Calculated properties

## In2NpO8Sb (Cmmm), 237Np Mössbauer spectroscopy
r²SCAN results
δ(Np) relative to NpAl2: -34 mm/s

## NpRaS3 (Pnma), 237Np Mössbauer spectroscopy
r²SCAN+rVV10 results
δ(Np) relative to NpAl2: -5 mm/s

## KSrNpO4 (I4mm), 237Np Mössbauer spectrum
r²SCAN results
δ(Np) relative to NpAl2: -38 mm/s

## CuNpSe4Sr (P2_1/m), 237Np Mössbauer spectroscopy
r²SCAN results
δ(Np) relative to NpAl2: 19 mm/s

## NpPuRb2Se4 (P2/m), 237Np Mössbauer spectroscopy
r²SCAN+rVV10 results
δ(Np) relative to NpAl2: 23 mm/s

## F8KNp (P4/nmm), 237Np Mössbauer spectroscopy
r²SCAN results
δ(Np) relative to NpAl2: -79 mm/s
Np quadrupole coupling constant: 127.57 mm/s
Vzz at the Np nucleus: 65.2 ×10²¹ V/m²
Np-site field-gradient asymmetry parameter: 0.00

## Cs2NpI2Br4 (I4/mmm), 237Np Mössbauer spectrum
r²SCAN results
δ(Np) relative to NpAl2: -1 mm/s

## NpPa2Rb2Se6 (C2/m), 237Np Mössbauer spectroscopy
r²SCAN+rVV10 results
δ(Np) relative to NpAl2: 23 mm/s